Calculated properties

Task: estimate the WC result for cubic CdAu2Ce in Fm-3m.
Answer: total magnetic moment 0.55 μB/formula unit

Q: What does r²SCAN+rVV10 give for tetragonal MgGeSb2 in I-42d?
A: The magnetic moment per formula unit is 0.00 μB.

Task: estimate the r²SCAN result for orthorhombic NbSc2B5 in Cmcm (remark: the magnetic order is undecided).
Answer: net magnetic moment 0.58 μB per formula unit

Task: estimate the r²SCAN+U result for tetragonal NiCsO2 in I-42d.
Answer: total magnetic moment 0.00 μB per formula unit